With r2SCAN meta-GGA, we obtain for PdPt4Cu (space group P4/mmm) a total magnetic moment of 0.87 μB per formula unit.
With r2SCAN meta-GGA, we obtain for Hf3Ni3Pb2Bi (space group Imm2) a total magnetic moment of 0.00 μB per formula unit.
Calculations on SbOI (antimonyl iodide) (space group No. 62) with r2SCAN+D4 yield a total magnetic moment of 0.00 μB per formula unit.
With PBE0, we obtain for Hf7MnBa16O32 (space group No. 123) (remark: the magnetic order is undecided) a total magnetic moment of 3.00 μB per formula unit.
Calculations on Ni7Nd3B2 (space group No. 194) with r2SCAN meta-GGA (remark: 4f moments left out) yield a total magnetic moment of 0.00 μB per formula unit.
With DFT (PBE), we obtain for Al3ScO3N2 (space group No. 160) a total magnetic moment of 0.00 μB per formula unit.
With r2SCAN+rVV10, we obtain for Cu3YSb3 (space group No. 176) a total magnetic moment of 0.00 μB per formula unit.
Calculations on CoSnO3 (space group R-3) with rev-vdW-DF2 (remark: other calculations of this phase find no net moment) yield a total magnetic moment of 3.00 μB per formula unit.
Calculations on NaCuSi3S7 (space group P31) with r2SCAN meta-GGA yield a total magnetic moment of 0.00 μB per formula unit.
With r2SCAN meta-GGA, we obtain for BiMnS2Br (space group No. 12) (remark: not the ground state) a total magnetic moment of 5.0 μB per formula unit.
Calculations on Co2NbSc2 (space group No. 71) with r2SCAN meta-GGA yield a total magnetic moment of 0.00 μB per formula unit.
Calculations on U2CeLi6N6 (space group No. 147) with r2SCAN meta-GGA yield a total magnetic moment of 4.00 μB per formula unit.
With r2SCAN meta-GGA, we obtain for Ni2PbSb (space group P-6m2) a total magnetic moment of 0.00 μB per formula unit.
Calculations on ZrHf (space group No. 187) with DFT-LDA yield a total magnetic moment of 0.00 μB per formula unit.
With r2SCAN+rVV10, we obtain for In4YLi3 (space group No. 229) a total magnetic moment of 0.00 μB per formula unit.
With r2SCAN meta-GGA, we obtain for ZnPtSi (space group No. 216) a total magnetic moment of 0.00 μB per formula unit.
Calculations on YAlO3 (yttrium orthoaluminate) (space group No. 26) with r2SCAN meta-GGA yield a total magnetic moment of 0.00 μB per formula unit.
With r2SCAN meta-GGA, we obtain for CoAg3 (space group P4/nmm) (remark: the magnetic order is undecided) a total magnetic moment of 1.93 μB per formula unit.
With r2SCAN meta-GGA, we obtain for RuTiB (space group No. 189) a total magnetic moment of 0.00 μB per formula unit.
With r2SCAN+rVV10, we obtain for BaNb2O6 (barium metaniobate) (space group No. 55) a total magnetic moment of 0.00 μB per formula unit.
Calculations on Ga12HgK4Sb4P6 (space group No. 217) with r2SCAN meta-GGA yield a total magnetic moment of 0.00 μB per formula unit.
With r2SCAN meta-GGA, we obtain for perovskite gadolinium chromite (remark: not the ground state) a total magnetic moment of 10.0 μB per formula unit.
With r2SCAN+rVV10, we obtain for BiVTe (space group No. 31) (remark: not the ground state) a total magnetic moment of 2.41 μB per formula unit.
Calculations on AgDySe2 (space group No. 166) with HISS (remark: another spin order may be lower) yield a total magnetic moment of 5.00 μB per formula unit.